BaIr3Ga2 in P6/mmm / DFT (r2SCAN) / volume: 18.4 Å³/atom
CoPdAs4 in P2/m / DFT (r2SCAN) / second-order elastic constant C44: 58.8 GPa / second-order elastic constant C55: 103 GPa / second-order elastic constant C66: 106 GPa / second-order elastic constant C15: -11.0 GPa / second-order elastic constant C25: -7.5 GPa / second-order elastic constant C35: 9.8 GPa
BaGdCuSe3 in Cmcm, no. 63 / r2SCAN+rVV10 / maximum local moment m_max: 6.97 μ_B / μ_0M_s: 0.00 T / FM stabilisation energy against the most favourable competing order: -1 meV per magnetic atom
CaMg2Ge2 in P4/nmm, no. 129 / DFT (r2SCAN) / ε2^inter(0.5 eV): 16 / ε2^inter(0.75 eV): 9.6 / ε2^inter(1 eV): 6.5 / ε2^inter(1.25 eV): 4.4 / ε2^inter(1.5 eV): 3.6 / ε2^inter(2 eV): 11
BaTe4Cl6 in P-1, no. 2 / r2SCAN+rVV10 / avg. Bader charge (Ba): 1.64 e / avg. Bader charge (Te): 0.55 e / avg. Bader charge (Cl): -0.64 e
LaNi2Zn3 in Pnma, no. 62 / DFT (r2SCAN) / compression modulus: 88 GPa
Cu6TaVTe8 in P-4m2, no. 115 / r2SCAN+rVV10 and r2SCAN / dimensionless Fröhlich coupling strength for electrons: 0.176 / polaron binding energy for electrons: 2.6 meV / electron effective mass including polaronic renormalisation: 1.3 m_0 / hole–LO-phonon Fröhlich coupling αh: 0.109 / binding energy E_pol of a hole polaron: 1.6 meV / m* (hole polaron): 0.52 m_0
Au(001) on K-ended KMgF3(001) (cubic perovskite structure) / r2SCAN+rVV10 (remark: this method failed a lab check: a work of adhesion's change between two substrates) / work of separation W_sep: 0.36 J m⁻² / metal–substrate work of adhesion Wa (not exceeding 2σ_metal): 0.36 J m⁻² / wetting angle: 138 degrees
pyrochlore-type La2Zr2O7(110) grown on orthorhombic La3TaO7(001) / r2SCAN+rVV10 / work of separation W_sep: 1.64 J m⁻² / d_min (film–substrate): 1.94 Å
NbVMo2 in Fm-3m, no. 225, neutral missing Nb atom (Va_Nb), periodic cell with 32 atoms / r2SCAN+SOC / density of electronic states g(E) within roughly 0.4 eV on either side of the Fermi level: 0.786 states/eV per atom
Hg3(PO4)Cl in P2_13, no. 198 / DFT (r2SCAN) / conduction-band effective mass: 1.20 m_0
Ba3Ag2Ge2 in C2/m, no. 12 / DFT (r2SCAN) / heat of formation: -0.48 eV atom⁻¹
Co6Ni3Cu in Amm2, no. 38 / DFT (r2SCAN) / volume: 10.7 Å³/atom
V3Co4Ge2Si2 in Immm / BLYP / density of electronic states g(E) within roughly 0.4 eV on either side of the Fermi level: 0.966 states/eV per atom
Ir5Pt6Cu4 in P-3m1 / DFT (r2SCAN) / heat of formation: -0.09 eV atom⁻¹
Ba2Sr2LaAl3Ta2O15 in R-3m, no. 166 / DFT (r2SCAN) / magnetic moment per atom: 0.00 μB per atom
Ba7SiO4(BO3)3Br in P63mc / r2SCAN with spin–orbit coupling / spin splitting of the valence band: 0.00 meV / magnitude of the conduction-band spin splitting: 0.00 meV
Mg2ZnSTe2 in Imm2, no. 44 / hybrid DFT (HSE06) / heat of formation: -0.97 eV atom⁻¹
Ca2Mn2O5 in Cm, no. 8 / hybrid DFT (HSE06) / computed E_gap: 0.00 eV
SrCrVO5 in C2/c, no. 15 / r2SCAN+U shifted to the HSE06 gap / computed energy difference ΔE (absorption onset minus band gap): 0.40 eV / direct absorption onset at α = 10 μm⁻¹: 4.15 eV / optical absorption coefficient for vertical transitions at a wavelength of 589 nm: 0.00 per μm / ideal solar conversion efficiency of a 0.5 micron thick PV cell without phonon-assisted absorption: 9.9 %
Mo2CrB2 in Immm, no. 71 / DFT (r2SCAN) / mean interband ε″ (800–2500 nm): 49
ScMgAg4 in Cmmm / DFT (r2SCAN) / plasma frequency: 5.26 eV / RMS Fermi velocity: 6.15 ×10⁵ m/s / product of electrical resistivity ρ and carrier mean free path λ: 11.6 ×10⁻¹⁶ Ω m² / minimum plasma energy ħω_p: 5.10 eV / largest intraband plasma frequency: 5.47 eV / figure of merit ρλ along the optimal transport axis: 10.2 ×10⁻¹⁶ Ω m²
rhombohedral La4Ti3O12(10-14)/anosovite-type Ta3N5(110) heterojunction / r2SCAN+rVV10 with HSE06 band edges / hole barrier from La4Ti3O12 into Ta3N5: -2.24 eV / electron barrier from Ta3N5 into La4Ti3O12: 0.0244 eV
melt-quenched amorphous Zr31.6Al2O66.3 / r2SCAN with HSE06's shift (remark: a learned potential made the glass) / computed optical band gap (Tauc): 5.107 eV / refractive index (633 nm): 2.177